Simulation summary

tetragonal Sc5 Te1 (space group P4/mmm, No. 123)
functional: DFT-PBEsol
polarization-averaged intraband plasma energy: 2.316 eV
Drude plasma frequency for light polarized in the basal plane: 2.345 eV
c-axis unscreened plasma energy: 2.255 eV
⟨ρλ⟩ (orientational average): 17.04 10⁻¹⁶ Ω m²
in-plane ρλ product: 15.43 10⁻¹⁶ Ω m²
(ρλ)_c: 21.51 10⁻¹⁶ Ω m²